DFT results

compound	method	remark	ε(0)
Ge$_{16}$Se$_{84}$ glass	DFT-r2SCAN	a learned potential made the glass	8.010
amorphous Nb36Ta34Zr30 oxide	DFT-r2SCAN	a learned potential made the glass	22.8
(ZnO)$_{0.48}$(SnO$_{2}$)$_{0.32}$(SiO$_{2}$)$_{0.2}$ glass	DFT-r2SCAN	a learned potential made the glass	12.156
(Al$_{2}$O$_{3}$)$_{0.653}$(ZrO$_{2}$)$_{0.347}$ glass	DFT-r2SCAN	a learned potential made the glass	12.639
Si$_{57}$C$_{8}$H$_{35}$ glass (at.%, 2.213 g/cm3)	DFT-r2SCAN	a learned potential made the glass	13.757
(HfO$_{2}$)$_{0.782}$(Ta$_{2}$O$_{5}$)$_{0.149}$(ZrO$_{2}$)$_{0.069}$ glass	DFT-r2SCAN	a learned potential made the glass	18.656
Sb$_{44}$S$_{56}$ glass	DFT-r2SCAN	a learned potential made the glass	20.4
(Al$_{2}$O$_{3}$)$_{0.509}$(B$_{2}$O$_{3}$)$_{0.343}$(ZrO$_{2}$)$_{0.148}$ glass	DFT-r2SCAN	a learned potential made the glass	7.863
As$_{8}$Te$_{27}$Se$_{65}$ glass	DFT-r2SCAN	a learned potential made the glass	15.183
amorphous Hf76Ta10Ti8Nb6 oxide	DFT-r2SCAN	a learned potential made the glass	19.727
amorphous Hf65Al22Si13 oxide	DFT-r2SCAN	a learned potential made the glass	14.801
(B$_{2}$O$_{3}$)$_{0.508}$(La$_{2}$O$_{3}$)$_{0.186}$(ZrO$_{2}$)$_{0.305}$ glass	DFT-r2SCAN	a learned potential made the glass	11.568